r²SCAN+rVV10 run on tungstic oxide in #14 finished: net magnetic moment per formula unit = 0.00 μB
GGA-PBE run on Zr2Ir2Sn in #127 finished: total spin moment = 0.00 μB/formula unit
rVV10 run on EuMnO3 in Pnma finished: net moment = 3.06 μB per formula unit
HSE run on K2CuTaS4 in #70 finished: magnetic moment = 0.00 μB/formula unit
GGA-PBE run on KFe2As2 in #139 (remark: other calculations of this phase find no net moment) finished: net moment = 1.71 μB per formula unit
GGA-PBEsol run on Cr2O3 in R-3c (remark: in its own antiferromagnetic order) finished: magnetic moment = 0.00 μB/formula unit
r²SCAN run on In2TeS4 in #12 finished: total magnetic moment = 0.00 μB per formula unit
r²SCAN+rVV10 run on CaNi3 in #166 (remark: the magnetic order is undecided) finished: net moment = 1.03 μB per formula unit
r²SCAN run on CaCuN in #47 finished: magnetic moment per formula unit = 0.00 μB
r²SCAN run on SrScAlO4 in #62 finished: net magnetic moment per formula unit = 0.00 μB
r²SCAN run on ZrTa2B6 in #191 finished: total magnetic moment = 0.00 μB per formula unit
r²SCAN run on BaGd2ZnO5 in #62 finished: magnetic moment = 0.00 μB/formula unit
LDA run on V2SbTe in #187 (remark: not the ground state) finished: magnetic moment per formula unit = 2.91 μB
r²SCAN run on FeNiRh2 in #139 finished: net moment per formula unit = 0.00 μB
TPSS run on Pb2FeN2 in #139 (remark: not the ground state) finished: net moment = 3.18 μB/formula unit
r²SCAN+rVV10 run on ferrous selenate in #31 (remark: not the ground state) finished: magnetic moment = 4.00 μB per formula unit
GGA-PBE run on TiLuSc2O6 in R32 (remark: another spin order may be lower) finished: total magnetic moment = 1.0 μB per formula unit
GGA-PBEsol run on carbon dioxide in #205 finished: total magnetic moment = 0.00 μB/formula unit
r²SCAN run on ScZrNiIr in #216 finished: net moment per formula unit = 0.00 μB
r²SCAN+U run on corundum-type In2O3 in R-3c finished: total magnetic moment = 0.00 μB/formula unit
r²SCAN run on ZrGe3 in Cmcm finished: total spin moment = 0.00 μB per formula unit
r²SCAN run on Ba3NbAs3O in #62 finished: magnetic moment per formula unit = 0.00 μB
r²SCAN run on K4Li25 in I-43m finished: magnetic moment = 0.00 μB per formula unit
r²SCAN+rVV10 run on FrCuPuSe3 in #63 finished: magnetic moment per formula unit = 0.00 μB
RPBE run on TiFe3N in #221 (remark: another spin order may be lower) finished: magnetic moment per formula unit = 1.43 μB
r²SCAN run on V3Mn4Al in Pmmm finished: total magnetic moment = 4.10 μB per formula unit
r²SCAN run on NaAu2Al in #194 finished: net magnetic moment = 0.00 μB per formula unit
r²SCAN run on Ca3In2Ge3 in #62 finished: magnetic moment = 0.00 μB per formula unit
r²SCANh run on α-rubidium azide finished: magnetic moment = 0.00 μB per formula unit
r²SCAN+rVV10 run on LaBi2O4Br in #123 finished: magnetic moment = 0.00 μB/formula unit
r²SCAN run on TiSnF6 in #225 finished: magnetic moment per formula unit = 0.00 μB
GGA-PBE run on YbMn2Sb2 in #164 finished: total magnetic moment = 0.00 μB per formula unit